First-principles data

| crystal | symmetry | system | theory | result |
|---|---|---|---|---|
| NaCuO2 | C2/m | - | hybrid DFT (HSE06) | calculated minimum direct band gap 2.91 eV |
| cubic BAs | - | +1.2% (001) biaxial strain | PBE+D3 | electron effective mass m* 0.30 mₑ |
| ordered Sc0.5Al0.5N | P-4m2, no. 115 | -1.6% (001) biaxial strain | DFT-PBE | calculated Eg^dir 2.992 eV |
| W5Sb2S11Br2 | P1, no. 1 | - | DFT-PBE | ρ_calc 4.50 g/cm^3; energy relative to the most stable decomposition products 33 meV atom⁻¹; cohesion energy 4.89 eV atom⁻¹ |
| ordered ZnSn0.5Si0.25Ge0.25N2 | P1, no. 1 | - | DFT (r2SCAN) | electron effective mass m* 0.18 mₑ |
| AgPN2 | I-42d, no. 122 | - | DFT-PBE | hole conductivity effective mass (directional harmonic mean) 1.362 mₑ |
| CoPO4 | Cc, no. 9 | - | r2SCAN+U | cell volume per atom 15.5 Å³/atom |
| hexagonal MgB2 | - | - | DFT-PBEsol | lowest optical phonon frequency at Γ (imaginary shown as negative) 339.1 1/cm; electron mean free path at 300 K 19.49 nm |
| Rh5Be3Zn2 intermetallic | P4/mmm, no. 123 | - | DFT (r2SCAN) | cell volume per atom 11.7 Å³/atom |
| RaLaAgCl6 | P-6 | - | r2SCAN+rVV10 | ρ_calc 4.79 g/cm^3; energy relative to the most stable decomposition products 30 meV atom⁻¹; cohesion energy 4.27 eV atom⁻¹ |
| Li2GeSiO5 | Cm | - | r2SCAN+rVV10 | ρ_calc 2.61 g/cm^3; cohesion energy 5.28 eV atom⁻¹ |
| BiSbTe3 | R-3m, no. 166 | 2D sheet, 3 monolayers | PET-OMat-S+D3(BJ) (machine-learned potential) | cleaving energy 0.41 J/m2 |
| Cs3BO3 | Pbam, no. 55 | - | at 0 K, the Pockels tensor | maximum clamped Pockels coefficient r^S 0.00 pm/V; constant-strain n³r normalised by the permittivity along the field for the most favourable direction 0.00 pm/V; largest n³r at constant strain 0.00 pm/V |
| RbHf2AsS3 | Cm, no. 8 | - | r2SCAN+rVV10 | ρ_calc 5.40 g/cm^3; cohesion energy 5.35 eV atom⁻¹ |
| alpha-MnSe | - | - | r2SCAN+rVV10 | net spin moment 0.00 μB/atom |
| europium rhodium germanide (Eu2Rh2Ge) | Immm, no. 71 | - | DFT-PBE | ρ_calc 8.94 g/cm^3; cohesion energy 4.47 eV atom⁻¹; N(EF) 1.28 per eV per atom |